Simulation summary

Zr3Al3N in Fd-3m; Boltzmann equation in the hybrid HSE06 (remark: without scattering by electrons; metallic, and in good metals electrons carry most of the heat; the lattice part leaves out scattering by electrons, so may be too high); ratio of maximum to minimum directional lattice thermal conductivity at 300 K from the Boltzmann transport equation with HSE06: 1.00; lowest directional lattice thermal conductivity at 300 K from the Boltzmann transport equation with HSE06: 8.82 W m-1 K-1; average lattice thermal conductivity at 300 K from the Boltzmann transport equation (HSE06): 8.82 W m-1 K-1; orientation-averaged phonon thermal conductivity at 300 K for a crystallite size of 20 nm, calculated with the HSE06 hybrid functional: 2.88 W m-1 K-1
triclinic V₂NiO₆; Boltzmann equation in the hybrid HSE06 (remark: without scattering by spins); ratio of maximum to minimum directional lattice thermal conductivity at 300 K from the Boltzmann transport equation with HSE06: 1.70; lowest directional lattice thermal conductivity at 300 K from the Boltzmann transport equation with HSE06: 3.25 W m-1 K-1; directionally averaged HSE06 κL at 300 K: 4.4 W m-1 K-1
CrLaSbO₆ in Cc; Boltzmann equation in the hybrid HSE06 (remark: without scattering by spins); ratio of maximum to minimum directional lattice thermal conductivity at 300 K from the Boltzmann transport equation with HSE06: 1.23; lowest directional lattice thermal conductivity at 300 K from the Boltzmann transport equation with HSE06: 3.76 W m-1 K-1; directionally averaged HSE06 κL at 300 K: 4.25 W m-1 K-1
BN in P6₃/mmc; Boltzmann equation in the hybrid HSE06+D3 (remark: relaxed again to a c axis 18% shorter than its try's); ratio of maximum to minimum directional lattice thermal conductivity at 300 K from the Boltzmann transport equation with HSE06: 62.22; HSE06 BTE fraction of phonon thermal conductivity arising from intermode tunneling at 300 K: 0.08 %; mean relative phonon linewidth at 300 K (BTE, HSE06): 0.47 %; lowest directional lattice thermal conductivity at 300 K from the Boltzmann transport equation with HSE06: 4.84 W m-1 K-1; directionally averaged HSE06 κL at 300 K: 202.4 W m-1 K-1; vs measured: BN (zincblende, F-43m): thermal conductivity = 7.4 W/(cm K)
Ga₂MnO₄ in Imma; Boltzmann equation in the hybrid HSE06 (remark: without scattering by spins); ratio of maximum to minimum directional lattice thermal conductivity at 300 K from the Boltzmann transport equation with HSE06: 1.12; lowest directional lattice thermal conductivity at 300 K from the Boltzmann transport equation with HSE06: 15.26 W m-1 K-1; directionally averaged HSE06 κL at 300 K: 16.26 W m-1 K-1